Computed values

With PBE+D3(BJ), we obtain for BiSbBr$_6$ [C2] a conventional cell volume of 555.7 Å³ and a number of formula units Z of 2.
With vdW-DF3-opt2, we obtain for titanium disulfide [P4$_2$/mnm] a volume of the conventional unit cell (Z = 2) of 115.8 Å³.
With PBE+D3(BJ), we obtain for In$_2$NP [P$\bar{6}$m2] a unit cell volume (4 atoms) of 97.09 Å³.
With r²SCAN, we obtain for Zr2Ir3Si5 [Ibam] a cell volume V (40 atoms) of 627.2 Å³.